| compound | space group | method | result |
|---|---|---|---|
| B9Ba3InO18 | P63/m, #176 | r2SCAN | conventional cell volume 735.3 Å³; number of atoms in the cell 62 |
| La3Pt2Ge4 (lanthanum platinum germanide) | C2/m, #12 | r2SCAN | unit cell volume 419.4 Å³; number of formula units Z 2; volume per atom 23.30 Å³ |